formula  space group  theory  remark  net magnetic moment [μB/formula unit]
CeAl  Cmcm  HSE06  -  1.03
HfZrMoO6  Cm  r2SCAN+rVV10  another spin order may be lower  2.00
MgFeMo2O8  C2/m  r2SCAN+U  -  0.00
HfMnIr2B2  P-62m  PBE  another spin order may be lower  2.0
Li2MgBr4  Cmmm  PBE  -  0.00
Ca2Co2O5  Pbam  HSE06  another spin order may be lower  4.00
TiSi8N12  P2_1/m  r2SCAN  -  0.00
iron ditelluride  Pa-3  r2SCAN  -  0.00